Simulation summary

| Crystal | Space group | Theory | Result |
|---|---|---|---|
| orthorhombic W<sub>5</sub>Mo | Cmmm, #65 | r2SCAN | unit cell volume 190.4 Å³; number of formula units Z 2; volume per atom 15.87 Å³ |
| tetragonal KTl<sub>8</sub>InS<sub>6</sub> | I4/m, #87 | r2SCAN+rVV10 | conventional cell volume 869.4 Å³; number of atoms in the cell 32; volume per atom 27.17 Å³ |
| Pb2ZrGeO6 | Pmm2 | MACE-MPA-0+D3(BJ) (machine-learned potential) | conventional cell volume (10 atoms) 140.8 Å³ |
| monoclinic K<sub>2</sub>AgF<sub>5</sub> | C2/c, #15 | r2SCAN | unit-cell volume (Z = 4) 565.1 Å³; volume per atom 17.66 Å³ |
| monoclinic La<sub>2</sub>Al<sub>2</sub>Se<sub>3</sub>S | Cm, #8 | r2SCAN | volume of the conventional unit cell 391.3 Å³; number of formula units Z 2 |
| cubic MnFe<sub>6</sub>InH<sub>2</sub> | Fm-3m, #225 | r2SCAN | unit cell volume 429.6 Å³; number of atoms in the cell 40 |
| tetragonal Mg<sub>2</sub>Ir<sub>5</sub>GeB<sub>2</sub> | P4/mbm, #127 | r2SCAN | cell volume V (Z = 2) 258.4 Å³ |
| CaPbCu2As2F2 | Imma | PET-MAD-S 1.6 (machine-learned potential) | cell volume V (32 atoms) 559.5 Å³; volume per atom 17.48 Å³ |
| monoclinic Sc<sub>2</sub>Pd<sub>2</sub>Zn | C2/m, #12 | MACE-MPA-0 (machine-learned potential) | volume of the conventional unit cell (10 atoms) 184.9 Å³ |
| empressite (AgTe) | - | MACE-MPA-0 (machine-learned potential) | unit cell volume 882.9 Å³; number of atoms in the cell 32; volume per atom 27.59 Å³ |
| monoclinic Li<sub>2</sub>SnGeO<sub>4</sub> | Cm, #8 | PBEsol | volume of the unit cell 193.0 Å³; number of formula units Z 2 |
| hexagonal ordered GaS<sub>0.5</sub>Se<sub>0.5</sub> | P-6m2, #187 | MACE-MPA-0+D3(BJ) (machine-learned potential) | unit cell volume (8 atoms) 188.2 Å³ |
| rhombohedral GaAl<sub>6</sub>N<sub>4</sub>As<sub>3</sub> | R3m, #160 | LDA | unit cell volume (hexagonal axes, Z = 3) 611.4 Å³ |
| tetragonal lithium indium disulfide | I4<sub>1</sub>/amd, #141 | SevenNet-l3i5 (machine-learned potential) | unit cell volume (Z = 4) 309.7 Å³ |
| tetragonal Ti<sub>2</sub>Mo<sub>2</sub>C<sub>3</sub> | I4/mmm, #139 | vdW-DF-cx | volume of the conventional unit cell 158.7 Å³; number of atoms in the cell 14 |
| monoclinic TiIrBr<sub>6</sub> | C2/c, #15 | PET-OMat-S+D3(BJ) (machine-learned potential) | unit cell volume 841.9 Å³; number of atoms in the cell 32 |